orthorhombic SiS2 (space group Ibam) by r2SCAN+rVV10 => hole mass (along c) 1.2 m_e, hole mass (along a) 1.4 m_e, hole mass (along b) 7.9 m_e
amorphous Ge0.9Zr0.1O2 deposited on 4H-SiC by dielectric-dependent PBE0 (remark: a learned potential made the glass) => computed insulator gap 6.524 eV